When Na3YBr6 [P21/c] is calculated with r2SCAN, the magnetic moment per atom is 0.00 μB/atom.
When pyrochlore O₇Pr₂Zr₂ is calculated with r2SCAN (remark: 4f levels left out), the pressure derivative of the band gap is -1.1 meV/GPa, the theoretical bandgap volume deformation potential αV is 0.19 eV, the theoretical V(∂Eg^dir/∂V) is 0.63 eV and the bulk modulus of elasticity is 174 GPa.
We ran r²SCAN+rVV10 on Fm-3m CaF2(110) on Pnma NaMgF3(010), fit 2 and found that its ideal work of separation (W_sep) is 0.880 J/m2, its minimum distance across the interface d_min is 1.99 Å and its interfacial dipole is -1.11 eV.
When 1L-PtSeS/1L-GaSe is calculated with r²SCAN+rVV10 with HSE06 band edges, the conduction band offset (top layer relative to the bottom layer) is -1.177 eV.
We ran CAM-B3LYP on AlCoInSe₄ [#82] and found that its maximum atom-resolved spin moment is 2.576 μ_B.
When Ir₂Ti [#65] is calculated with r2SCAN, the Ti 3d PDOS at EF (states/eV/Ti atom) is 0.42 and the Ir 5d PDOS at EF (states/eV/Ir atom) is 0.51.
When cubic TaN(100) on top of BaS(100) is calculated with r²SCAN+rVV10, the minimum distance across the interface d_min is 2.81 Å and the interfacial dipole is 0.90 eV.
When BaAgMnSe3 [P21/m] is calculated with r2SCAN, the theoretical electronic band gap is 0.00 eV.
When Ge₄Ir₂Sr₃ [#12] is calculated with r2SCAN, the elastic tensor component C46 is -1.0 GPa.
We ran r²SCAN + SOC on free holes in BaCa₄Te₅ [#12] and found that its maximum PF/τ at 300 K is 5.2 ×10¹⁰ W/(m K² s) and its maximum PF/τ at 600 K is 14 ×10¹⁰ W/(m K² s).
When Pt₄S₃Se [#115] is calculated with r²SCAN + SOC (remark: The undoped crystal's own electrons and holes change the coefficient by 10 μV/K or more up to 10¹⁸ per cm³ at 600 K and up to 10¹⁹ at 900 K, and the second set's often at heavier doping and lower temperature too. Those values hang on the gap, and on giving electrons and holes the same relaxation time. r2SCAN usually makes a gap too narrow. HSE06 gives these bands a gap of 1.44 eV), the undoped Seebeck coefficient α at 300 K (scattering rate ∝ DOS) is 307 μV/K, the undoped Seebeck coefficient α at 600 K (scattering rate ∝ DOS) is -75 μV/K and the undoped Seebeck coefficient α at 900 K (scattering rate ∝ DOS) is -167 μV/K.
We ran r²SCAN+U+rVV10 on Na4AgVCl8 [Cmmm] and found that its TN is 0.75 K, its T_MFA is 1.2 K, its Curie–Weiss temperature is -1.3 K, its magnon bandwidth W is 0.37 meV, its maximum magnon velocity is 0.27 km/s and its lowest magnon velocity is 0.10 km/s.
We ran r²SCAN+U+rVV10 on C2H10CrN2O4 [P212121] and found that its energy above the ground-state hull is 198 meV atom⁻¹ and its crystal density is 1.77 g/cc.
When EuF₁₀K₅Li₂ [#62] is calculated with r2SCAN (remark: without LO-TO splitting), the highest Γ-point phonon frequency is 616 1/cm.
When InZn₂Zr₄ [#9] is calculated with r2SCAN, the resistivity × MFP, worst axis is 79.7 ×10⁻¹⁶ Ω m².
We ran r²SCAN + SOC on free holes in GeN₄SnZn₂ [#31] (remark: The undoped crystal's own electrons and holes change the coefficient by 10 μV/K or more up to 10¹⁸ per cm³ at 900 K, and the second set's often at heavier doping and lower temperature too. Those values hang on the gap, and on giving electrons and holes the same relaxation time. r2SCAN usually makes a gap too narrow. HSE06 gives these bands a gap of 1.94 eV) and found that its Seebeck coefficient at 900 K and a carrier concentration of 1e+18 cm⁻³ is 671 μV/K, its Seebeck coefficient at 900 K and a carrier concentration of 1e+19 cm⁻³ is 524 μV/K, its Seebeck coefficient at 900 K and a carrier concentration of 1e+20 cm⁻³ is 332 μV/K and its Seebeck coefficient at 900 K and a carrier concentration of 1e+21 cm⁻³ is 175 μV/K.